Simulation summary

Calculations on La12AgAl3 in No. 123 with r²SCAN yield an interband part of Im ε(ω) at a photon energy of 3 eV of 8.3 and an interband part of Im ε(ω) at a photon energy of 5 eV of 6.9.
With r²SCAN, we obtain for Ca2MgIn6 in No. 191 an interband part of Im ε(ω) at a photon energy of 3 eV of 9.2 and an interband part of Im ε(ω) at a photon energy of 5 eV of 3.4.
Calculations on Sc2Ti3Zn2 in R3m with r²SCAN yield an interband part of Im ε(ω) at a photon energy of 0.5 eV of 57, an interband part of Im ε(ω) at a photon energy of 0.75 eV of 52, an interband part of Im ε(ω) at a photon energy of 1 eV of 37, an interband part of Im ε(ω) at a photon energy of 1.25 eV of 29, an interband part of Im ε(ω) at a photon energy of 1.5 eV of 29 and an interband part of Im ε(ω) at a photon energy of 2 eV of 21.
With r²SCAN, we obtain for HfTi4Mn in No. 12 an interband part of Im ε(ω) at a photon energy of 3 eV of 20 and an interband part of Im ε(ω) at a photon energy of 5 eV of 10.
With r²SCAN, we obtain for AgAu6Sn in No. 187 an interband part of Im ε(ω) at a photon energy of 0.5 eV of 79, an interband part of Im ε(ω) at a photon energy of 0.75 eV of 73, an interband part of Im ε(ω) at a photon energy of 1 eV of 54, an interband part of Im ε(ω) at a photon energy of 1.25 eV of 35, an interband part of Im ε(ω) at a photon energy of 1.5 eV of 19 and an interband part of Im ε(ω) at a photon energy of 2 eV of 13.
Calculations on Y3Mg3PdCu2 in No. 189 with r²SCAN yield an interband part of Im ε(ω) at a photon energy of 3 eV of 8.0 and an interband part of Im ε(ω) at a photon energy of 5 eV of 6.5.
Calculations on lautite (CuAsS) with r²SCAN yield an interband part of Im ε(ω) at a photon energy of 3 eV of 13 and an interband part of Im ε(ω) at a photon energy of 5 eV of 4.2.
Calculations on Sc5ZrPd4 in No. 123 with r²SCAN yield an interband part of Im ε(ω) at a photon energy of 3 eV of 5.6 and an interband part of Im ε(ω) at a photon energy of 5 eV of 12.